Task: estimate the r2SCAN with HSE06 band edges result for antisite Mg on the Ag sublattice in Ag1 Ga1 Mg2 S4 [I-42m, tetragonal] (Δμ at the growth limit of lowest defect ΔHf) (remark: further charges may be stable).
Answer: formation energy with Fermi level at valence band top (charge +1) -1.40 eV and formation energy with Fermi level at valence band top (charge -1) 5.38 eV

Task: estimate the r2SCAN with HSE06 band edges result for a native Zr interstitial in Na1 O4 Rh1 Zr1 [Imma, orthorhombic] (Δμ at the growth limit of lowest defect ΔHf) (remark: further charges may be stable).
Answer: formation energy with Fermi level at valence band top (charge +4) -0.96 eV, formation energy with Fermi level at valence band top (charge +3) 0.49 eV and formation energy with Fermi level at valence band top (charge +2) 2.11 eV

Task: estimate the r2SCAN with HSE06 band edges result for a vacancy on the O sublattice in O6 Pd1 Sr3 Zn1 [R-3c, rhombohedral] (Δμ at the growth limit of lowest defect ΔHf).
Answer: formation energy with Fermi level at valence band top (charge +1) -0.16 eV, formation energy with Fermi level at valence band top (charge 0) 1.58 eV and formation energy with Fermi level at valence band top (charge -1) 4.52 eV

Q: What does r2SCAN+rVV10 with HSE06 band edges give for N on O's site in PtOF2 [Pca21] (in equilibrium with the phases into which the crystal would decompose)?
A: The formation energy with Fermi level at valence band top (charge 0) is 2.06 eV and the formation energy with Fermi level at valence band top (charge -1) is 4.56 eV.

Q: What does r2SCAN+rVV10 with HSE06 band edges give for Li on the Hg site in Cd2 Hg1 Te3 [Cmc2_1, orthorhombic] (Δμ at the growth limit of lowest defect ΔHf)?
A: The formation energy with Fermi level at valence band top (charge +1) is 1.44 eV, the formation energy with Fermi level at valence band top (charge 0) is 0.69 eV and the formation energy with Fermi level at valence band top (charge -1) is 0.73 eV.

Q: What does r2SCAN+rVV10 with HSE06 band edges give for F on the Se site in Pd3 Rb2 Se4 [Fddd, orthorhombic] (Δμ at the growth limit of lowest defect ΔHf)?
A: The formation energy with Fermi level at valence band top (charge +1) is 1.41 eV, the formation energy with Fermi level at valence band top (charge 0) is 2.12 eV and the formation energy with Fermi level at valence band top (charge -1) is 3.40 eV.

Task: estimate the r2SCAN with HSE06 band edges result for Li on the Ca site in Ca1 Cu2 S2 [P-3m1, trigonal] (Δμ at the growth limit of lowest defect ΔHf).
Answer: formation energy with Fermi level at valence band top (charge 0) 0.52 eV and formation energy with Fermi level at valence band top (charge -1) 0.58 eV

Task: estimate the r2SCAN+rVV10 with HSE06 band edges result for Li on the Zn site in Cs1 Ho1 Te3 Zn1 [Cmcm, orthorhombic] (Δμ at the growth limit of lowest defect ΔHf).
Answer: formation energy with Fermi level at valence band top (charge +1) 1.14 eV, formation energy with Fermi level at valence band top (charge 0) 0.56 eV and formation energy with Fermi level at valence band top (charge -1) 0.60 eV

Task: estimate the r2SCAN with HSE06 band edges result for H in an interstitial position in Ir1 O6 Y3 [R-3, rhombohedral] (Δμ at the growth limit of lowest defect ΔHf).
Answer: formation energy with Fermi level at valence band top (charge +1) 0.61 eV, formation energy with Fermi level at valence band top (charge 0) 2.94 eV and formation energy with Fermi level at valence band top (charge -1) 4.02 eV

Task: estimate the r2SCAN+rVV10 with HSE06 band edges result for interstitial H in Ba2CaAl2P4 [C2/m] (in the growth that favours it most).
Answer: formation energy with Fermi level at valence band top (charge +1) 0.40 eV and formation energy with Fermi level at valence band top (charge -1) 2.09 eV

Task: estimate the r2SCAN+rVV10 with HSE06 band edges result for a native Se interstitial in ordered BaSe0.5S0.5 [R-3m, rhombohedral] (Δμ at the growth limit of lowest defect ΔHf).
Answer: formation energy with Fermi level at valence band top (charge +2) 0.38 eV

Q: What does r2SCAN+rVV10 with HSE06 band edges give for a vacancy on the S sublattice in Au2 S2 Sr1 [I4_1/amd, tetragonal] (Δμ at the growth limit of lowest defect ΔHf)?
A: The formation energy with Fermi level at valence band top (charge +2) is 1.51 eV, the formation energy with Fermi level at valence band top (charge +1) is 1.60 eV, the formation energy with Fermi level at valence band top (charge 0) is 1.80 eV, the formation energy with Fermi level at valence band top (charge -1) is 4.03 eV, the formation energy with Fermi level at valence band top (charge -2) is 5.85 eV and the formation energy with Fermi level at valence band top (charge -3) is 8.62 eV.